First-principles data

ZnBr2·2H2O [Immm] by r2SCAN+rVV10 => VB1–VB2 splitting 0.00 eV